DFT results

## tetragonal BaCu$_{2}$O$_{2}$ (100)/monoclinic BiO$_{2}$ (100) interface
r2SCAN+rVV10 results
work of separation: 0.93 J/m2
minimum distance across the interface d$_{min}$: 1.88 Å
interfacial dipole shift: -0.45 eV

## tetragonal Ga$_{2}$AsP (112) [zincblende (110)]/cubic DyNiSb (110) interface
r2SCAN+rVV10 results
work of separation: 1.43 J/m2
minimum distance across the interface d$_{min}$: 2.26 Å
interfacial dipole shift: 1.08 eV

## film of Pd (001) on MgO (001)
r2SCAN+rVV10 results
remark: this method failed a lab check: a work of adhesion's change between two substrates
work of separation: 1.07 J/m2
metal–substrate work of adhesion W$_{a}$ (not exceeding 2σ_metal): 1.07 J/m2
contact angle θ: 119 degrees
experiment: Pd on MgO: work of adhesion 1.11 J/m² ((100) face, solid metal particles, ultrahigh vacuum, HRTEM particle shape)

## R-3m Ba2PCl(10-14) on P63/mmc BaNiO3(11-20), fit 2
r2SCAN+rVV10 results
work of separation: 1.37 J/m2
minimum distance across the interface d$_{min}$: 1.61 Å
interfacial dipole shift: -1.27 eV

## P42/nmc HfO2(001) on Fm-3m HgF2(100)
r2SCAN+rVV10 results
work of separation: 1.99 J/m2
minimum distance across the interface d$_{min}$: 2.10 Å
interfacial dipole shift: 0.124 eV

## cubic KZnF$_{3}$ (110)/orthorhombic La$_{2}$TiO$_{5}$ (100) interface
r2SCAN+rVV10 results
work of separation: 1.59 J/m2
minimum distance across the interface d$_{min}$: 1.95 Å
interfacial dipole shift: 1.40 eV

## cubic PrN (100)/trigonal HfS$_{2}$ (0001) interface
r2SCAN+rVV10 results
work of separation: 0.65 J/m2
minimum distance across the interface d$_{min}$: 3.06 Å
interfacial dipole shift: -1.83 eV

## cubic RuAl (110)/cubic AlAs (110) interface
r2SCAN+rVV10 results
remark: this method failed a lab check: work of separation
work of separation: 2.32 J/m2